First-principles data

* monoclinic CuNiV4O12 (No. 5): r²SCAN+U energy above hull 10 meV/atom, density 3.67 g/cm³
* tetragonal Tl4PbTe3 (No. 140): r²SCAN+rVV10 field gradient Vzz (Tl) -13.0 ×10²¹ V/m², field gradient's asymmetry (Tl) 0.35, field gradient Vzz (Pb) -5.51 ×10²¹ V/m², field gradient's asymmetry (Pb) 0.00
* orthorhombic Rb4Mg3H10 (No. 64), lithium atom occupying a magnesium lattice site, 4a site (0, 0, 0), in equilibrium with the host's decomposition products: r²SCAN with HSE06 band edges formation energy with Fermi level in mid gap 1.26 eV
* triclinic BaAg2SnTeS3 (No. 1), valence-band holes: HSE06+SOC highest power factor over relaxation time (300 K) 3.1 ×10¹⁰ W/(m K² s), highest power factor over relaxation time (600 K) 8.6 ×10¹⁰ W/(m K² s), highest power factor over relaxation time (900 K) 15 ×10¹⁰ W/(m K² s)
* monoclinic Tl3CuZn2F9 (No. 12): r²SCAN shifted to the HSE06 gap onset of direct absorption at 1 per μm 3.29 eV, calculated onset above band gap 0.13 eV, onset of direct absorption at 10 per μm 5.12 eV, direct absorption at 589 nm 0.00 per μm, efficiency of an ideal solar cell 0.5 μm thick by direct absorption 1.9 %
* tetragonal HgAl2SiSb4 (No. 121), temperature: 600, bands: hse06, carriers: electrons, doping: 19: phonons at Γ and the response to a field (r²SCAN) static permittivity, as AMSET was given it 16.0, polar phonon's effective energy 16 meV
* triclinic K2ScP2S7 (No. 2): r²SCAN+rVV10 mean Bader charge (K) 0.85 e, mean Bader charge (Sc) 1.88 e, mean Bader charge (P) 1.53 e, mean Bader charge (S) -0.95 e
* Ga2S3 (I41md), electrons: HSE06+SOC Seebeck coefficient at 300 K (doping 1e+18 per cm³) -408 μV/K, Seebeck coefficient at 300 K (doping 1e+19 per cm³) -240 μV/K, Seebeck coefficient at 300 K (doping 1e+20 per cm³) -138 μV/K, Seebeck coefficient at 300 K (doping 1e+21 per cm³) -43 μV/K